Simulation summary

According to r2SCAN+rVV10, C<sub>8</sub>H<sub>4</sub>F<sub>4</sub>N<sub>2</sub>O (P-1) has a hole mass along the a-axis of 3.2 m_e, a hole effective mass along a direction 14° from [111] of 8.7 m_e and a hole effective mass along a direction 7° from [01−1] of 27 m_e. According to r2SCAN+rVV10 with HSE06 band edges, ZnTe(100) [F-43m] with a CuAl(001) [C2/m] overlayer, coincidence cell 2 (remark: this method failed a lab check: a barrier's change between two metals on one substrate) has an electron barrier height of 1.29 eV and a hole barrier height of 0.743 eV. At the PET-OMat-S (machine-learned potential) level, As1 Lu1 Sc1 Te1 (R3m) shows a formation energy of -1.31 eV atom⁻¹. According to r2SCAN+rVV10, RbInPaCl6 (P-31c) has a Rb 4p PDOS per atom integrated over occupied states of 6.0, a band center ε_4p − E<sub>VBM</sub> of occupied Rb states of -11.33 eV, an In 5s PDOS per atom integrated over occupied states of 1.9, a band center ε_5s − E<sub>VBM</sub> of occupied In states of -3.47 eV, an In 5p PDOS per atom integrated over occupied states of 0.7 and a Pa 6d PDOS per atom integrated over occupied states of 2.1. According to DFT-r2SCAN, Al1 Cu2 Ga1 S4 (I-42m) has a strongest infrared line wavenumber of 416 cm^-1, an intensity of the strongest infrared line of 976 km/mol, a summed IR intensity ΣI_IR of 2223 km/mol and a wavenumber of the highest-lying longitudinal polar phonon of 467 cm^-1. According to DFT-r2SCAN, Mo3 Ti1 (Immm) has an elastic tensor component C<sub>11</sub> of 400 GPa, an elastic tensor component C<sub>12</sub> of 144 GPa, an elastic tensor component C<sub>13</sub> of 136 GPa, an elastic tensor component C<sub>22</sub> of 343 GPa, an elastic tensor component C<sub>23</sub> of 206 GPa and an elastic tensor component C<sub>33</sub> of 323 GPa. According to r2SCAN+D3(BJ)+SOC, neutral V<sub>Ti</sub> in C3 Nb5 Ti1 (R3) (36-atom supercell) has a near-Fermi-level density of states (DOS, window half-width ≈ 0.4 eV) of 0.564 states/eV per atom. At the r2SCAN shifted to the HSE06 gap level, Mg1 O6 Ru1 Ta1 (P4<sub>2</sub>nm) shows an ordinary index n<sub>o</sub> at 589 nm (E ⊥ c) of 2.74 and a c-axis refractive index at 589 nm of 2.78. At the r2SCAN+rVV10 level, the pyrite-type ruthenium ditelluride(100) surface shows a surface energy per unit area of 1.14 J m⁻². At the DFT-r2SCAN level, Hf2 S8 Si1 Zr1 (P-42m) shows an optical transition energy (median) of 4.574 eV. According to DFT-r2SCAN, Al1 As3 Ga5 N3 (P3m1) has a lattice parameter a of 3.569 Å, a c-axis lattice parameter of 17.98 Å, a mass density of 5.378 g/cc, a ⟨d<sub>NN</sub>⟩ of 2.093 Å, a shortest N–neighbor distance in the first coordination shell of 1.957 Å and a distance from nitrogen to the furthest atom in its first coordination sphere of 2.125 Å. At the DFT-r2SCAN level, barium cyanamide (P3<sub>1</sub>21) shows an electron eff. mass (ab plane) of 0.70 m_e and an effective mass of electrons along the crystallographic c axis of 0.78 m_e. According to DFT-r2SCAN, As1 Hg1 Sb1 (P4/nmm) has a cell volume per atom of 25.5 Å3/atom. At the GW (G0W0 from r2SCAN) level, columbite-type magnesium metavanadate shows a computed energy band gap of 3.63 eV. According to r2SCAN+rVV10, I3 P11 (Cm) has a formation energy of 0.04 eV atom⁻¹. According to DFT-r2SCAN, Np1 Rh3 S8 Tl3 (R-3m) has a Np 5f PDOS per atom integrated over occupied states of 4.0, a normalized first moment of the occupied Np 5f projected density of states about E<sub>F</sub> of -0.81 eV, a S 3p PDOS per atom integrated over occupied states of 4.4 and a normalized first moment of the occupied S 3p projected density of states about E<sub>F</sub> of -3.38 eV. According to HSE06+SOC, BaTiN2 (P4/nmm) has a Seebeck coefficient along a at zero doping and T = 900 K of -376 μV K⁻¹. At the DFT-r2SCAN level, Ag2 Bi1 F8 Pb1 (P-1) shows a formation energy of -2.01 eV atom⁻¹. According to DFT-r2SCAN, Ba4 Ga1 Sb1 (Pnma) has a plasma frequency ω<sub>p</sub> of 0.38 eV, an rms band velocity at the Fermi level of 1.87 ×10⁵ m/s, a ρ<sub>0λ</sub> product of 706 ×10⁻¹⁶ Ω m², a lowest plasma frequency ω<sub>p</sub> of 0.26 eV, a maximum plasma energy ħω_p of 0.53 eV and an electrical resistivity times electron mean free path (ρ·λ) for transport along the best axis of 360 ×10⁻¹⁶ Ω m². At the DFT-r2SCAN level, Al1 Ca1 Sr1 (C2/m) shows a crystal binding energy relative to isolated atoms of 2.65 eV atom⁻¹ and a mass density of 2.24 g/cc. At the r2SCAN+U+rVV10 level, Cu2MnBr4 (I-42m) shows an E above hull of 64 meV atom⁻¹ and a mass density of 4.71 g/cc. According to DFT-r2SCAN, C3 Nb4 Y2 Zn3 (C2/c) has a plasma frequency ω<sub>p</sub> of 2.26 eV, an rms band velocity at the Fermi level of 2.69 ×10⁵ m/s, a ρ<sub>0λ</sub> product of 27.5 ×10⁻¹⁶ Ω m², a lowest plasma frequency ω<sub>p</sub> of 1.85 eV, a maximum plasma energy ħω_p of 2.54 eV and an electrical resistivity times electron mean free path (ρ·λ) for transport along the best axis of 21.3 ×10⁻¹⁶ Ω m². At the r2SCAN+U level, Sr2CuPtO6 (P21/c) shows a mean Bader basin volume V<sub>Bader</sub> of Sr of 15.5 Å³, a mean Bader basin volume V<sub>Bader</sub> of Cu of 8.4 Å³, a mean Bader basin volume V<sub>Bader</sub> of Pt of 11.1 Å³ and a mean Bader basin volume V<sub>Bader</sub> of O of 12.1 Å³. According to r2SCAN+rVV10, the Te3 Ti2(100) surface (P2<sub>1</sub>/m) (terminated by Te over Ti) has a μ<sub>loc</sub> (topmost Ti atoms) of 0.60 Bohr magnetons. At the r2SCAN+rVV10 level, Bi2 In2 La5 (Cmce) shows a worst-axis ρ<sub>0λ</sub> of 78.0 ×10⁻¹⁶ Ω m² and a spin polarization of the current of 84 %. According to DFT-r2SCAN, Mg2PdZn (Immm) has a lattice parameter a of 4.518 Å, a unit-cell parameter b of 4.516 Å, a c-axis lattice parameter of 6.404 Å, a mass density of 5.603 g/cc, a ⟨d<sub>NN</sub>⟩ of 2.768 Å and a mean bond length at the Mg site for 8-fold coordination of 2.768 Å. At the DFT-r2SCAN level, Hg1 O8 Ru2 Tl1 (C2/m) shows a m<sub>e</sub>* (9° from a*) of 1.7 m_e, an electron mass parallel to the b-axis of 2.0 m_e and a m<sub>e</sub>* at 9° from c of 25 m_e. At the DFT-r2SCAN level, As2 La1 Rh5 Sr1 (P4/mmm) shows an optical absorption per unit volume of a small spherical particle in water between 400 and 700 nm of 21 μm²/μm³ and an optical absorption per unit volume of a small spherical particle in water between 700 and 1350 nm of 4.4 μm²/μm³. According to rev-vdW-DF2, Cd2 Se1 Te2 Zn1 (I-4m2) has a lowest optical-branch frequency at the BZ center (negative for an imaginary mode) of -64.97 cm^-1. At the r2SCAN+rVV10 level, Pm-3n Nb3Pt(100) on Pnma Cs2S(100) shows a d<sub>min</sub> (film–substrate) of 2.56 Å and an interface dipole potential of 4.12 eV. At the r2SCAN+rVV10 level, the (017) surface of BaCdPo2 (Pnma) shows a surface energy per unit area of 0.48 J m⁻². At the DFT-r2SCAN level, Hf1 Nb1 Si1 (Ima2) shows a cell volume per atom of 17.3 Å3/atom.